{"formula": "Ti₂Ag₂Al", "sg": "#139", "xc": "r²SCAN", "unit cell volume [Å³]": 167.3, "number of atoms in the cell": 10}
{"formula": "SnGe₂SiTe₈", "sg": "#81", "xc": "HISS", "remark": "doubtful: it relaxed to a cell whose proportions differ from the given one's by over 8%", "unit cell volume [Å³]": 433.2, "number of formula units Z": 1}
{"formula": "NaCaFeF₆", "sg": "#149", "xc": "r2SCAN+U", "unit cell volume [Å³]": 122.0, "number of atoms in the cell": 9, "volume per atom [Å³]": 13.55}
{"formula": "B2 nickel monoaluminide", "xc": "HSEsol", "unit cell volume (Z = 1) [Å³]": 23.04, "volume per atom [Å³]": 11.52}
{"formula": "La3Ta2As2N4", "sg": "I4/mmm", "xc": "r²SCAN", "unit cell volume (22 atoms) [Å³]": 392.0, "volume per atom [Å³]": 17.82}
{"formula": "V5In", "sg": "Cmmm", "xc": "PBEsol", "unit cell volume (Z = 2) [Å³]": 169.8}
{"formula": "C14 VBe2", "sg": "P63/mmc", "xc": "PBE", "unit cell volume (Z = 4) [Å³]": 116.3, "volume per atom [Å³]": 9.690}
{"formula": "calciotantite (CaTa₄O₁₁)", "xc": "PBE", "unit cell volume (32 atoms) [Å³]": 421.4, "volume per atom [Å³]": 13.17}
{"formula": "Cd₃Pb₄S₃Se₄", "sg": "#160", "xc": "PBEsol", "unit cell volume (hexagonal axes, 42 atoms) [Å³]": 1028}
{"formula": "Sr₂PdAgAl₄", "sg": "#38", "xc": "r²SCAN", "unit cell volume (Z = 2) [Å³]": 369.8}
{"formula": "CuMn2InS4", "sg": "I-42m", "xc": "SevenNet-0 (machine-learned potential)", "unit cell volume (16 atoms) [Å³]": 348.5, "volume per atom [Å³]": 21.78}
{"formula": "Sr₂CuIrIn₄", "sg": "#38", "xc": "vdW-DF2", "unit cell volume [Å³]": 435.5, "number of formula units Z": 2, "volume per atom [Å³]": 27.22}
{"formula": "BiIn₃S₆", "sg": "#11", "xc": "r²SCAN", "unit cell volume (Z = 2) [Å³]": 481.1, "volume per atom [Å³]": 24.06}
{"formula": "MnCuAs₂", "sg": "#164", "xc": "r²SCAN", "unit cell volume [Å³]": 64.96, "number of formula units Z": 1}
{"formula": "KRhO₂", "sg": "#166", "xc": "PET-MAD-S 1.6 (machine-learned potential)", "unit cell volume (hexagonal axes, 12 atoms) [Å³]": 150.2, "volume per atom [Å³]": 12.52}
{"formula": "Tb2S3", "sg": "Pnma", "xc": "r²SCAN", "unit cell volume [Å³]": 435.6, "number of formula units Z": 4}
{"formula": "D03 Ta₃W", "sg": "#225", "xc": "PBE", "unit cell volume (Z = 4) [Å³]": 282.0}
{"formula": "GaBiS", "sg": "#166", "xc": "rev-vdW-DF2", "unit cell volume (hexagonal axes, 18 atoms) [Å³]": 437.2}
{"formula": "NaLi₂Ga₃S₃Se₃", "sg": "#157", "xc": "MACE-MPA-0 (machine-learned potential)", "unit cell volume [Å³]": 227.9, "number of atoms in the cell": 12}
{"formula": "Ca₂La₂Pd₂CuAg", "sg": "#8", "xc": "HSE06", "unit cell volume [Å³]": 414.7, "number of formula units Z": 2, "volume per atom [Å³]": 25.92}
{"formula": "ordered Ga₀.₂₅Al₀.₇₅As", "sg": "#115", "xc": "r²SCAN", "unit cell volume (8 atoms) [Å³]": 182.8}
{"formula": "InGaSeTe", "sg": "Fmmm", "xc": "MACE-MPA-0 (machine-learned potential)", "unit cell volume [Å³]": 946.2, "number of formula units Z": 8}
{"formula": "Yb6Nb13C18", "sg": "R-3", "xc": "LDA", "unit cell volume (hexagonal axes, Z = 3) [Å³]": 1303}
{"formula": "BN (boron nitride)", "sg": "#225", "xc": "HSE06", "unit cell volume [Å³]": 41.70, "number of formula units Z": 4, "volume per atom [Å³]": 5.213}